tetragonal Sn2AlTaO6 (P4/mmm) by SevenNet-l3i5 (machine-learned potential) => conventional cell volume 123.8 Å³, number of atoms in the cell 10
orthorhombic NbNi2Ir (Pmmn) by r²SCAN => conventional cell volume 104.6 Å³, number of formula units Z 2
PbZnS2 (P3m1) by revPBE => conventional cell volume 114.1 Å³, number of atoms in the cell 4, volume per atom 28.53 Å³
tetragonal aluminum orthoborate (AlBO3) (I-4m2) by r²SCAN => conventional cell volume 73.40 Å³, number of formula units Z 2, volume per atom 7.340 Å³
zinc-blende CdSe (F-43m) by PBE => conventional cell volume 238.6 Å³, number of atoms in the cell 8, volume per atom 29.82 Å³
orthorhombic HfSi3O8 (Immm) by PBEsol => conventional cell volume 216.9 Å³, number of formula units Z 2
tetragonal LiAgZnBr4 (I-4) by SevenNet-l3i5 (machine-learned potential) => conventional cell volume 422.7 Å³, number of formula units Z 2
tetragonal AgTlTe (P4/nmm) by PBEsol => conventional cell volume (Z = 2) 167.5 Å³
monoclinic aluminum titanate (Al2TiO5) (Cc) by HSE06 => conventional cell volume (Z = 4) 297.3 Å³
orthorhombic PaZr2 (Cmcm) by r2SCAN+rVV10 => conventional cell volume (12 atoms) 280.4 Å³
trigonal NiCoMnMo4B7N7Se2S6Cl6 (P-3) by r2SCAN+rVV10 => conventional cell volume (70 atoms) 1137 Å³
Cu12Sn3Sb (Pmm2) by PBEsol => conventional cell volume (16 atoms) 222.9 Å³
monoclinic AcBC2N2 (P21/m) by r²SCAN => conventional cell volume 165.8 Å³, number of formula units Z 2
ZrTi2O (Cmmm) by rMS-RPBEl => conventional cell volume 119.9 Å³, number of atoms in the cell 8
rhombohedral Cu9Cd3SnSb3Se13 (R3) by HSE06 => conventional cell volume (hexagonal axes, 87 atoms) 2077 Å³, volume per atom 23.87 Å³
tetragonal NpCuNO (P4/nmm) by MACE-MPA-0 (machine-learned potential) => conventional cell volume 97.23 Å³, number of atoms in the cell 8
orthorhombic Fe4PtNi3 (Cmmm) by PBE => conventional cell volume 192.8 Å³, number of atoms in the cell 16
SrSb4O6Br2 (I4/mmm) by vdW-DF3-opt1 => conventional cell volume 459.5 Å³, number of formula units Z 2, volume per atom 17.67 Å³
cubic Na3LiF4 (Pm-3m) by r2SCAN+D4 => conventional cell volume 89.94 Å³, number of formula units Z 1
tetragonal MgPt2Al (I4/mmm) by HSE06 => conventional cell volume (8 atoms) 117.8 Å³
trigonal GeSi5 (P3m1) by r2SCAN+rVV10 => conventional cell volume (Z = 1) 122.5 Å³
cubic MnAgCuAl (F-43m) by PBEsol => conventional cell volume 225.2 Å³, number of formula units Z 4
TiNbAlC (P-3m1) by HSE06 => conventional cell volume 112.3 Å³, number of formula units Z 2, volume per atom 14.04 Å³
tetragonal Ti5NbMo4Co2 (I4/mmm) by r²SCAN => conventional cell volume (24 atoms) 362.8 Å³
orthorhombic Ta5NbC6 (Pmmm) by PBEsol => conventional cell volume (12 atoms) 131.4 Å³
orthorhombic Zr2Zn3Sn (Fmmm) by r²SCAN => conventional cell volume 876.0 Å³, number of formula units Z 8
orthorhombic neptunium by r²SCAN => conventional cell volume (8 atoms) 145.4 Å³, volume per atom 18.17 Å³
orthorhombic MoSnS4 (Pmmn) by r2SCAN+D3(BJ) => conventional cell volume (Z = 2) 246.5 Å³, volume per atom 20.54 Å³
ErCl3 (C2/m) by MS2 => conventional cell volume (16 atoms) 511.4 Å³
cubic Si5Ge3 (P-43m) by PET-OMAD-S (machine-learned potential) => conventional cell volume 167.1 Å³, number of formula units Z 1, volume per atom 20.89 Å³
tetragonal Ni5GeS2 (I4/mmm) by rVV10 => conventional cell volume 224.8 Å³, number of atoms in the cell 16
trigonal Sc2Ge2Se5 (P-3m1) by r2SCAN+rVV10 => conventional cell volume 211.0 Å³, number of atoms in the cell 9, volume per atom 23.44 Å³